HSEsol predicts that FeO4V2 in Fd-3m (remark: in the listed cell's axes, as a mean over any domains of the calculated I4_1/amd structure) has a C11 of 232 GPa, a C12 of 181 GPa, a C13 of 181 GPa, a C33 of 232 GPa, a C44 of 86.2 GPa and a C66 of 86.2 GPa.